DFT results

TaAg2Al3 (P4mm)
functional: optB88-vdW
unit cell volume: 103.4 Å³
number of formula units Z: 1